{"compound": "YV2Ga2", "space_group": "I4/mmm", "system": "at 10 GPa", "method": "DFT (r2SCAN)", "lowest zone-centre optic mode frequency (negative when imaginary) [cm⁻¹]": 160.3}
{"compound": "orthorhombic Rb2K3AuO2Te", "space_group": "Pmm2", "system": "constrained to the Rb2K3AgO2Te lattice", "method": "DFT (PBEsol)", "lowest zone-centre optic mode frequency (negative when imaginary) [cm⁻¹]": 49.27, "mean high-frequency relative permittivity": 3.444, "long-wavelength index of refraction (isotropic average)": 1.856}
{"compound": "InAl2GaAsBi3", "space_group": "Pm", "system": "on the lattice of InAl2GaAsSb3", "method": "PET-MAD-S 1.6 (machine-learned potential)", "lowest zone-centre optic mode frequency (negative when imaginary) [cm⁻¹]": 17.57}
{"compound": "orthorhombic GeSiC", "space_group": "Imm2", "system": "+3% strain applied along the [100] axis", "method": "DFT (PBEsol)", "lowest zone-centre optic mode frequency (negative when imaginary) [cm⁻¹]": 121.0}
{"compound": "LaNi2TaO6", "space_group": "R3", "method": "DFT (PBEsol)", "lowest zone-centre optic mode frequency (negative when imaginary) [cm⁻¹]": 113.0}
{"compound": "rhombohedral LiCdP", "space_group": "R-3m", "method": "DFT (PBEsol)", "lowest zone-centre optic mode frequency (negative when imaginary) [cm⁻¹]": 59.98}
{"compound": "cubic WAl3", "space_group": "Pm-3m", "method": "DFT (PBEsol)", "lowest zone-centre optic mode frequency (negative when imaginary) [cm⁻¹]": 189.1}
{"compound": "ScAgMo2O8", "space_group": "I-4m2", "system": "at 7.5 GPa", "method": "DFT (PBEsol)", "lowest zone-centre optic mode frequency (negative when imaginary) [cm⁻¹]": -64.83}